PbNb$_3$S$_6$ (P6$_3$/mcm, #193)
functional: r2SCAN meta-GGA
reflectivity difference ΔR between polarisations at λ = 555 nm: 7 points

Li3CaHg2 (P6/mmm), wavelength: 555, thickness: 10
functional: DFT (PBEsol)
reflectivity difference ΔR between polarisations at λ = 555 nm: 10 points